Calculated properties

r²SCAN predicts that Ho3CuSnS7 [P63] (remark: signs depend on the cell's orientation) has a piezo constant e14 of 0.09 C/m², a piezo constant e15 of 0.18 C/m², a piezo constant e31 of 0.05 C/m² and a piezo constant e33 of -0.78 C/m².
PBEsol+U gives cubic CuFe5O8 [F-43m, cubic] (remark: signs depend on the cell's orientation) a piezo constant e14 of -0.14 C/m².
r²SCAN+rVV10 and HSE06 gives monoclinic KCeSiS4 [P21, monoclinic] (remark: signs depend on the cell's orientation) a piezo constant e14 of -0.02 C/m², a piezo constant e16 of -0.06 C/m², a piezo constant e21 of 0.30 C/m², a piezo constant e22 of 0.91 C/m², a piezo constant e23 of -0.07 C/m² and a piezo constant e25 of -0.02 C/m².
r²SCAN+U+rVV10 and HSE06 predicts that MoF4 [P1] (remark: signs depend on the cell's orientation) has a piezo constant e31 of 0.03 C/m², a piezo constant e32 of 0.05 C/m², a piezo constant e33 of -0.17 C/m², a piezo constant e34 of 0.01 C/m², a piezo constant e35 of -0.02 C/m² and a piezo constant e36 of 0.00 C/m².